Calculated properties

Formula & Symmetry & Functional & Remark & Result \\
\hline
CaMg4Zn & Pmma & DFT (PBEsol) & - & cell volume (12 atoms) 283.2 Å³ \\
VMnFeGa & F4̄3m & DFT (PBEsol) & - & cell volume (16 atoms) 183.7 Å³ \\
ZrRhNiZn & F4̄3m & r²SCAN+rVV10 & - & cell volume 233.3 Å³; number of atoms in the cell 16; volume per atom 14.58 Å³ \\
Pb₆CdSe₇ & I4/mmm & HSE06 hybrid DFT & - & cell volume (28 atoms) 803.1 Å³ \\
Ca6Zn23 & Fm-3m & r²SCAN+rVV10 & - & cell volume (116 atoms) 2014 Å³ \\
TaAlCo₄ & F4̄3m & TM & - & cell volume 283.5 Å³; number of formula units Z 4 \\
Fe2Co4AlGe & Amm2 & r2SCAN meta-GGA & - & cell volume (Z = 2) 183.8 Å³ \\
CaLaMnNbO₆ & Pc & r2SCAN meta-GGA & - & cell volume (20 atoms) 255.0 Å³; volume per atom 12.75 Å³ \\
BaLaNaS₃ & Cmcm & DFT (PBEsol) & - & cell volume (24 atoms) 631.1 Å³ \\
NbAuAg & Cmme & DFT (PBEsol) & - & cell volume (12 atoms) 203.7 Å³ \\
nickel germanide & P6/mmm & PET-OMat-S (machine-learned potential) & - & cell volume (Z = 3) 86.13 Å³ \\
rock-salt potassium bromide & - & DFT (PBE) & - & cell volume (Z = 4) 301.4 Å³ \\
IrCo₅Ni & Cmcm & r2SCAN meta-GGA & doubtful & cell volume 318.0 Å³; number of atoms in the cell 28 \\
TaV3Pd4 & Pmm2 & DFT (PBEsol) & - & cell volume (Z = 1) 115.5 Å³ \\
Ti₂PdN & R3m & OFR2 & - & cell volume (hexagonal axes, Z = 3) 150.2 Å³ \\
RuCd₃In₈Sn₄As₁₆ & I4̄m2 & r²SCAN+rVV10 & - & cell volume 1770 Å³; number of formula units Z 2 \\